Simulation summary

We ran rVV10 on SeTe2 (P1) (-1% biaxial strain in the (001) plane) (remark: without LO-TO splitting) and found that its highest optical phonon frequency at Γ is 156 cm⁻¹.